Calculated properties

columbite-type V$_{2}$MgO$_{6}$, Mg-site Li, in the growth that favours it most by r2SCAN with HSE06 band edges -> defect formation energy at the valence band maximum (q = -1) 2.54 eV
HgZn3Se4 [Pmn21], F on Se's site, site 4b at 0.24 0.66 0.36, in the growth that favours it most by r2SCAN+rVV10 with HSE06 band edges -> defect formation energy at the valence band maximum (q = +1) 0.45 eV, defect formation energy at the valence band maximum (q = 0) 1.99 eV, defect formation energy at the valence band maximum (q = -1) 2.67 eV
TiS3 [P21/m], Br on S's site, site 2e at 0.74 0.25 0.45, in the growth that favours it most by r2SCAN+rVV10 with HSE06 band edges (remark: further charges may be stable) -> defect formation energy at the valence band maximum (q = +1) 0.75 eV, defect formation energy at the valence band maximum (q = 0) 1.75 eV
Cu2TiSe3 [C2/m], Cu on Ti's site, in the growth that favours it most by r2SCAN with HSE06 band edges (remark: further charges may be stable) -> defect formation energy at the valence band maximum (q = -1) 1.50 eV, defect formation energy at the valence band maximum (q = -2) 2.19 eV
Cu2SnS3 [Cc], Mg on Cu's site, site 4a at 0.01 0.25 0.5, in the growth that favours it most by r2SCAN with HSE06 band edges (remark: further charges may be stable) -> defect formation energy at the valence band maximum (q = +1) 0.17 eV
Sc2S3 [C2/m], interstitial H, in the growth that favours it most by r2SCAN with HSE06 band edges (remark: further charges may be stable) -> defect formation energy at the valence band maximum (q = +1) -0.09 eV, defect formation energy at the valence band maximum (q = -1) 3.64 eV
zincospiroffite (Zn$_{2}$Te$_{3}$O$_{8}$), O-site C, site 8f at 0.24 0.52 0.46, in the growth that favours it most by r2SCAN with HSE06 band edges (remark: further charges may be stable) -> defect formation energy at the valence band maximum (q = -2) 10.99 eV
AlZnAsS [R3m, #160], S-on-As antisite defect, in the growth that favours it most by r2SCAN with HSE06 band edges -> defect formation energy at the valence band maximum (q = +1) -0.80 eV, defect formation energy at the valence band maximum (q = 0) 1.44 eV, defect formation energy at the valence band maximum (q = -1) 3.79 eV
TiAl$_{2}$MgO$_{6}$ [R3, #146], vacancy on the Ti sublattice, in the growth that favours it most by r2SCAN with HSE06 band edges -> defect formation energy at the valence band maximum (q = 0) 7.44 eV, defect formation energy at the valence band maximum (q = -3) 13.31 eV, defect formation energy at the valence band maximum (q = -4) 16.70 eV
In2Se3 [Cc], F on Se's site, site 4a at 0.12 0.42 0.35, in the growth that favours it most by r2SCAN+rVV10 with HSE06 band edges -> defect formation energy at the valence band maximum (q = +1) -0.17 eV, defect formation energy at the valence band maximum (q = -1) 2.48 eV
FeSe2 [Pa-3], Fe vacancy, in the growth that favours it most by r2SCAN with HSE06 band edges (remark: further charges may be stable) -> defect formation energy at the valence band maximum (q = -2) 3.85 eV
zincblende ZnS [F-43m, #216], S-site C, in the growth that favours it most by r2SCAN with HSE06 band edges -> defect formation energy at the valence band maximum (q = -2) 7.49 eV
stannite Cu2CdGeSe4 [I-42m], Cu on Cd's site, in the growth that favours it most by r2SCAN with HSE06 band edges -> defect formation energy at the valence band maximum (q = 0) 0.70 eV, defect formation energy at the valence band maximum (q = -1) 0.75 eV
Ca$_{3}$AsN [Pnma, #62], N self-interstitial, in the growth that favours it most by r2SCAN with HSE06 band edges (remark: further charges may be stable) -> defect formation energy at the valence band maximum (q = +2) 2.26 eV, defect formation energy at the valence band maximum (q = +1) 1.84 eV, defect formation energy at the valence band maximum (q = -1) 2.41 eV
UBa$_{2}$Na$_{2}$O$_{2}$S$_{4}$ [P-1, #2], vacancy on the Ba sublattice, in the growth that favours it most by r2SCAN with HSE06 band edges (remark: further charges may be stable) -> defect formation energy at the valence band maximum (q = +4) 0.25 eV, defect formation energy at the valence band maximum (q = +3) 0.26 eV, defect formation energy at the valence band maximum (q = +2) 0.24 eV, defect formation energy at the valence band maximum (q = 0) 1.78 eV, defect formation energy at the valence band maximum (q = -2) 4.09 eV
zincblende Ge$_{0.5}$Si$_{0.5}$ [F-43m, #216], Ge-site S, in the growth that favours it most by r2SCAN with HSE06 band edges (remark: further charges may be stable) -> defect formation energy at the valence band maximum (q = +2) 1.98 eV, defect formation energy at the valence band maximum (q = +1) 2.23 eV, defect formation energy at the valence band maximum (q = 0) 2.96 eV
ordered Mg$_{0.5}$Cd$_{0.5}$O [Cm, #8], vacancy on the Cd sublattice, site 2a at 0.51 0 0.51, in the growth that favours it most by r2SCAN with HSE06 band edges -> defect formation energy at the valence band maximum (q = +2) 3.43 eV, defect formation energy at the valence band maximum (q = -1) 5.16 eV, defect formation energy at the valence band maximum (q = -2) 7.17 eV
Cu$_{3}$Tb$_{3}$Sb$_{4}$ [I-43d, #220], Tb-on-Cu antisite defect, in the growth that favours it most by r2SCAN with HSE06 band edges (remark: further charges may be stable) -> defect formation energy at the valence band maximum (q = +2) 5.09 eV, defect formation energy at the valence band maximum (q = +1) 5.59 eV
A-type La$_{2}$O$_{3}$, La-site Co, in the growth that favours it most by r2SCAN with HSE06 band edges -> defect formation energy at the valence band maximum (q = -3) 12.65 eV, defect formation energy at the valence band maximum (q = -4) 17.75 eV
SnZnLi$_{2}$Se$_{4}$ [Pc, #7], vacancy on the Li sublattice, site 2a at 0.25 0.34 0.76, in the growth that favours it most by r2SCAN with HSE06 band edges (remark: further charges may be stable) -> defect formation energy at the valence band maximum (q = 0) 1.10 eV, defect formation energy at the valence band maximum (q = -1) 1.83 eV
Au$_{2}$ZnF$_{8}$ [P2$_{1}$/c, #14], Zn-site Al, in the growth that favours it most by r2SCAN with HSE06 band edges (remark: further charges may be stable) -> defect formation energy at the valence band maximum (q = +1) -1.17 eV, defect formation energy at the valence band maximum (q = 0) 1.52 eV
BaSm2PtO5 [#127], H interstitial defect (H_i), at the allowed chemical potentials that minimize its formation energy by r2SCAN with HSE06 band edges (remark: further charges may be stable) -> defect formation energy at the valence band maximum (q = -1) 4.99 eV
Ba2HfSe2S2 [I4/mmm], Hf vacancy, in the growth that favours it most by r2SCAN+rVV10 with HSE06 band edges (remark: further charges may be stable) -> defect formation energy at the valence band maximum (q = +2) 0.76 eV, defect formation energy at the valence band maximum (q = 0) 2.29 eV, defect formation energy at the valence band maximum (q = -1) 4.02 eV, defect formation energy at the valence band maximum (q = -2) 4.89 eV, defect formation energy at the valence band maximum (q = -3) 6.02 eV, defect formation energy at the valence band maximum (q = -4) 7.21 eV
double perovskite UMgSr$_{2}$O$_{6}$, vacancy on the O sublattice, site 4e at 0.18 0.21 0.46, in the growth that favours it most by r2SCAN with HSE06 band edges (remark: further charges may be stable) -> defect formation energy at the valence band maximum (q = +2) -2.94 eV